Calculated properties

SnSi2O6 (space group C2/c), at 600 K | r2SCAN meta-GGA | median mean free path of heat-carrying phonons 27 nm | median group speed of heat-conducting phonon modes 3.5 km s⁻¹ | median heat-carrier lifetime 7.2 ps
CaBiO5N (space group Imm2) | r2SCAN+rVV10 | energy above the ground-state hull 119 meV/atom | cohesive energy 4.36 eV/atom | mass density 4.91 g cm⁻³ | energy of formation including the spin-orbit interaction -1.334 eV/atom
BaHg2O2Cl2 (space group P4/mbm) | r2SCAN meta-GGA | mean Bader basin volume V_Bader of Ba 25.4 Å3 | mean Bader basin volume V_Bader of Hg 21.7 Å3 | mean Bader basin volume V_Bader of O 14.4 Å3 | mean Bader basin volume V_Bader of Cl 28.2 Å3
Al2SnSe4 (space group Cccm) | r2SCAN+rVV10 | conduction-band effective mass 0.61 m_0
W3VN4 (space group Pmm2) | r2SCAN meta-GGA | length of lattice vector a 2.839 Å | b 5.619 Å | c-axis length 4.912 Å
Pt4Pd2Y2P (space group I4/mmm) | r2SCAN meta-GGA | EFG V_zz (Y) -2.38 ×10²¹ V/m² | η of the EFG at Y 0.00 | EFG V_zz (P) 0.10 ×10²¹ V/m² | η of the EFG at P 0.00
HfAgCuMgTe4 (space group I-4) | r2SCAN+D3(BJ) | highest Gamma-point phonon wavenumber of the calculated cell 238.9 cm^-1
Zn12Zr (space group I4/mmm) | r2SCAN meta-GGA | 450 nm reflectance 63 % | 550 nm reflectance 59 % | 633 nm reflectance 54 % | 650 nm reflectance 55 %
ZrAuIn (space group F-43m), In vacancy | HSE06 hybrid DFT | (+1/+2) level relative to the valence band maximum 0.22 eV | (+1/+2) level's depth below the conduction band minimum 0.46 eV | (0/+1) level relative to the valence band maximum 0.33 eV | (0/+1) level's depth below the conduction band minimum 0.35 eV | (−1/0) level relative to the valence band maximum 0.52 eV | (−1/0) level's depth below the conduction band minimum 0.16 eV
AgPt2Fe (space group P4/mmm) | EAM (force field) | volume 14.2 A^3/atom
Y2MoCrSi2C (space group Cm) | r2SCAN meta-GGA | stiffness matrix element C46 11.3 GPa
YAsS (space group Pnma), p-type carriers | HSE06+SOC | maximum power factor divided by relaxation time at room temperature with a Seebeck coefficient magnitude of at least 100 μV/K 7.0 ×10¹⁰ W/(m K² s)
Zn2CdMgO4 (space group R3m) | DFT (PBEsol) | calculated energy band gap 0.33 eV
NiSi2P3 (space group Imm2) | DFT (PBEsol) | D(E) averaged from about 0.2 eV below to about 0.2 eV above E_F 0.230 states/eV per atom
ScRbGeSe3 (space group P21/m) | r2SCAN+rVV10 | EFG V_zz (Rb) -4.14 ×10²¹ V/m² | η of the EFG at Rb 0.45 | Rb NQCC (absolute value) 13.4 MHz | highest-frequency Rb NQR line 6.90 MHz | EFG V_zz (Sc) -0.29 ×10²¹ V/m² | η of the EFG at Sc 0.60
pseudowollastonite-type strontium germanate, Al at an interstitial site | r2SCAN, against HSE06's band edges | ionization energy of the deepest defect level, measured from the nearer band edge 1.73 eV
Ba2VB2O6 (space group C2/m) | r2SCAN+U and HSE06 | electronic contribution to the dielectric constant 3.40 | ionic permittivity 7.05 | refractive index n 1.84 | linear birefringence 0.124 | reflectivity below the band gap 0.088 | electronic polarizability 14.9 Å³ per formula unit
V2BiYO8 (space group I-4m2) | r2SCAN meta-GGA (remark: signs depend on the cell's orientation) | linear electrooptic coefficient r13 (electronic only) -0.61 pm/V | linear electrooptic coefficient r51 (electronic only) -0.48 pm/V
CrFeRh2 (space group I-4m2) | r2SCAN meta-GGA | ρλ figure of merit along the worst transport axis 12.9 ×10⁻¹⁶ Ω m² | charge-current spin polarization P_j -20 %
In2CuMg2 (space group Ibam) | r2SCAN meta-GGA | EFG V_zz (Mg) -0.60 ×10²¹ V/m² | η of the EFG at Mg 0.77 | Mg NQCC (absolute value) 2.87 MHz | highest-frequency Mg NQR line 0.788 MHz | EFG V_zz (Cu) 2.34 ×10²¹ V/m² | η of the EFG at Cu 0.90
ScGeH3CO3(0001) surface (space group R-3) | r2SCAN+rVV10 | surface ionization potential (semilocal DFT) 6.22 eV | semilocal electron affinity χ = E_vac − E_C 1.88 eV
ZrLa2O5 (space group Pnma), p-type carriers | HSE06+SOC | (S²σ/τ)_max at room temperature 10 ×10¹⁰ W/(m K² s)
Ir2Ca2Si (space group C2/c) | r2SCAN meta-GGA | ρλ figure of merit along the worst transport axis 88.9 ×10⁻¹⁶ Ω m²
NdKTe4 (space group P4/nbm) | r2SCAN+rVV10 | phonon cut-off frequency ν_max 181 cm^-1 | average phonon wavenumber 98 cm^-1 | Debye characteristic temperature from the first moment of the phonon spectrum 188 K | largest gap in the phonon spectrum 17 cm^-1 | zero-point energy 18.3 meV/atom | c_v at 298 K 0.211 J/g·K
Ag2HgSnTe2Se2 (space group C2) | r2SCAN+SOC (remark: The undoped crystal's own electrons and holes change the coefficient by 10 μV/K or more up to 10¹⁹ per cm³ at 300 K, up to 10¹⁹ at 600 K and up to 10²⁰ at 900 K, and the second set's often at heavier doping and lower temperature too. Those values, of which some even have their sign reversed, hang on the gap, and on giving electrons and holes the same relaxation time. r2SCAN usually makes a gap too narrow. HSE06 gives these bands a gap of 0.32 eV) | Seebeck coefficient S (undoped, DOS scattering, 300 K) -113 μV/K | Seebeck coefficient S (undoped, DOS scattering, 600 K) -78 μV/K | Seebeck coefficient S (undoped, DOS scattering, 900 K) -59 μV/K
CsSbBrF3 (space group P-1) | r2SCAN meta-GGA | energy above the ground-state hull 0.0 meV/atom | cohesive energy 3.58 eV/atom | mass density 4.35 g cm⁻³ | energy of formation including the spin-orbit interaction -2.372 eV/atom
SnBiAg2Se4 (space group R3m) | r2SCAN meta-GGA | mean Bader charge on silver atoms 0.41 e | mean Bader charge on bismuth atoms 1.07 e | mean Bader charge on tin atoms 0.96 e | mean Bader charge on selenium atoms -0.71 e
δ-aluminium hydroxide | HSE06 hybrid DFT | calculated energy band gap 7.90 eV
Ga2Ag2Se3S (space group C2) | r2SCAN meta-GGA | maximum Pockels coefficient r_max 4.31 pm/V | maximum electro-optic figure of merit n³r 86.1 pm/V | largest n³r divided by the dielectric constant along the field 8.26 pm/V
CaAl2O7B2 (space group R-3c) | r2SCAN meta-GGA | average linear thermal expansion coefficient at 1000 K 2.0 ppm/K | average linear thermal expansion coefficient at 1300 K 2.2 ppm/K
cadmoselite (cadmium selenide), Cr substituting for Cd | HSE06 hybrid DFT | (0/+1) level relative to the valence band maximum 0.41 eV | (0/+1) level's depth below the conduction band minimum 1.17 eV; vs measured: CdSe (P63mc): defect level above the valence band 0.64 eV (for Cr, donor (0/+), substitutional on cation site)
CaMn2O5 (space group Pmmn), +3% uniaxial strain along [001] | AM05 | highest spin moment of any atom 2.416 Bohr magnetons